## Ti3PtN (space group P4/mbm)
r2SCAN+rVV10 results
calculated density: 8.68 g/cm³
energy relative to competing phases: 11 meV atom⁻¹
crystal binding energy relative to isolated atoms: 6.51 eV/atom
density of states at the Fermi energy: 0.51 per eV per atom

## Li4CdP2 (space group R3m)
r2SCAN+rVV10 results
calculated density: 3.12 g/cm³
energy relative to competing phases: 7 meV atom⁻¹
crystal binding energy relative to isolated atoms: 2.81 eV/atom

## K4CdP2 (space group R-3m)
r2SCAN meta-GGA results
calculated density: 2.17 g/cm³
energy relative to competing phases: -68 meV atom⁻¹
crystal binding energy relative to isolated atoms: 2.08 eV/atom

## Na11Pt2Au7 (space group Cm)
DFT (PBEsol) results
calculated density: 8.14 g/cm³
density of states at the Fermi energy: 0.27 per eV per atom

## BiAsP2Se6 (space group P1)
vdW-DF-cx results
calculated density: 5.51 g/cm³

## SrBiO2I (space group Cmcm)
r2SCAN meta-GGA results
calculated density: 6.48 g/cm³
energy relative to competing phases: -95 meV atom⁻¹
crystal binding energy relative to isolated atoms: 4.22 eV/atom

## Li2HgO2 (space group R-3m)
r2SCAN meta-GGA results
calculated density: 6.61 g/cm³
energy relative to competing phases: 48 meV atom⁻¹
crystal binding energy relative to isolated atoms: 3.29 eV/atom

## Sr2Sn (space group Pnma)
r2SCAN meta-GGA results
calculated density: 4.25 g/cm³
energy relative to competing phases: -66 meV atom⁻¹
crystal binding energy relative to isolated atoms: 3.04 eV/atom
measured: density 4.29 g/cm³ (NiSiTi type, X-ray diffraction)

## ZnF3 (space group I4/mcm)
DFT (PBEsol) results
calculated density: 3.79 g/cm³
density of states at the Fermi energy: 0.65 per eV per atom

## Na8Ga26N25 (space group P3m1)
r2SCAN meta-GGA results
calculated density: 4.78 g/cm³
energy relative to competing phases: 37 meV atom⁻¹
crystal binding energy relative to isolated atoms: 3.95 eV/atom
density of states at the Fermi energy: 0.07 per eV per atom

## α-LiSiON
r2SCAN meta-GGA results
calculated density: 2.76 g/cm³
energy relative to competing phases: -15 meV atom⁻¹
crystal binding energy relative to isolated atoms: 5.51 eV/atom

## LaEuO2Se (space group Cmcm)
DFT (PBE) results
calculated density: 6.56 g/cm³
energy relative to competing phases: 44 meV atom⁻¹
crystal binding energy relative to isolated atoms: 5.78 eV/atom
density of states at the Fermi energy: 1.61 per eV per atom

## PbBiO2I (space group Cmcm)
DFT (PBE) results
calculated density: 8.10 g/cm³
energy relative to competing phases: -50 meV atom⁻¹
crystal binding energy relative to isolated atoms: 3.70 eV/atom

## Nd2ReOs3B4 (space group C2)
r2SCAN meta-GGA results
calculated density: 11.92 g/cm³
energy relative to competing phases: 52 meV atom⁻¹
density of states at the Fermi energy: 0.64 per eV per atom

## KNaLa2O4 (space group Pmma)
r2SCAN+rVV10 results
calculated density: 4.79 g/cm³
crystal binding energy relative to isolated atoms: 5.59 eV/atom

## PdBe2Al (space group Fm-3m)
r2SCAN meta-GGA results
calculated density: 5.58 g/cm³
energy relative to competing phases: 210 meV atom⁻¹
crystal binding energy relative to isolated atoms: 4.12 eV/atom
density of states at the Fermi energy: 0.20 per eV per atom